Ta$_{2}$SnTiO$_{8}$ in No. 121 | MACE-MPA-0+D3(BJ) (machine-learned potential) | unit cell volume 281.6 Å³ | number of formula units Z 2